* Ba₄RhAu (P4/mmm, tetragonal): r2SCAN meta-GGA conventional cell volume (Z = 1) 231.6 Å³